Calculated properties

According to r2SCAN, F1 K5 O16 Pr4 Si4 (I4̄, tetragonal) (T/K = 300) has a Λ_median of heat-carrying phonons of 30 nm, a median vg (heat carriers) of 2.9 km s⁻¹ and a median relaxation time of heat-carrying phonons of 6.7 ps.
According to r2SCAN+U, Ba1 Nd2 Ni1 O5 (Immm, orthorhombic) (T/K = 300) has a Λ_median of heat-carrying phonons of 4.2 nm, a median vg (heat carriers) of 2.5 km s⁻¹ and a median relaxation time of heat-carrying phonons of 1.8 ps.